{"compound": "La3Sb5Ti", "space_group": "P6_3/mcm, No. 193", "method": "r2SCAN+rVV10", "total spin moment [μB/formula unit]": 0.00}
{"compound": "FeRbSe2", "space_group": "I-4m2, No. 119", "method": "OFR2", "remark": "not the ground state", "total spin moment per formula unit [μB]": 2.54}
{"compound": "BrMnPRb", "space_group": "Cc, No. 9", "method": "PBEsol", "remark": "not the ground state", "total magnetic moment per formula unit [μB]": 2.00}
{"compound": "orthorhombic lanthanum chromite", "method": "r2SCAN+U", "magnetic moment [μB per formula unit]": 0.00}
{"compound": "cesium hexafluorosilicate", "space_group": "Fm-3m, No. 225", "method": "r2SCAN0", "net moment [μB/formula unit]": 0.00}
{"compound": "disilicon dinitride oxide", "space_group": "I4/m, No. 87", "method": "r²SCAN", "net magnetic moment [μB/formula unit]": 0.00}
{"compound": "Cl5Mn2Na", "space_group": "Cmcm, No. 63", "method": "r2SCAN+U+rVV10", "net moment [μB/formula unit]": 0.00}
{"compound": "CuInMn2S4", "space_group": "I-42m, No. 121", "method": "r²SCAN", "net moment [μB/formula unit]": 0.00}